Calculated properties

Calculations on diffusion of interstitial Ti in gallium arsenide (GaAs) (zinc-blende, q=+1, unpaired electrons: 3) with HSE yield a ΔE$_{m}$ for three-dimensional migration of 1.58 eV.

Calculations on platinum(II) sulfate (PtSO$_{4}$) in P4$_{2}$/m with r2SCAN+SOC yield a bandgap (r2SCAN, SOC included) of 2.48 eV.

Calculations on a (110) slab of VW$_{2}$Cr$_{3}$ in P4/mmm (d$_{slab}$ = 8.4 Å) with r²SCAN yield a workfunction of 4.86 eV.

With r²SCAN, we obtain for HfZr4N5 in I4/mmm (+2.4% biaxial strain in the (001) plane, other dimensions held) a mean NN distance of 2.278 Å, a minimum distance from N to its nearest neighbors of 2.244 Å and a longest N–neighbour distance in the first coordination sphere of 2.339 Å.

Calculations on SrEr$_{2}$O$_{4}$ in Pnma with r2SCAN+rVV10 (remark: 4f moments left out) yield a net magnetic moment μ of 0.00 μB/atom.

Calculations on TaV$_{2}$Sb in Ama2 with r²SCAN yield a N(E$_{F}$) including spin-orbit coupling of 0.38 per eV per atom.

Calculations on electron transport in Ag$_{2}$AuAsS$_{4}$ in I$\bar{4}$ with HSE06+SOC yield a max. power factor/τ (T = 300 K) of 1.4 ×10¹⁰ W/(m K² s), a max. power factor/τ (T = 600 K) of 3.9 ×10¹⁰ W/(m K² s) and a max. power factor/τ (T = 900 K) of 10 ×10¹⁰ W/(m K² s).

Calculations on GaSeS in P1 with r2SCAN and r2SCAN+rVV10 yield a static dielectric constant of 10.4.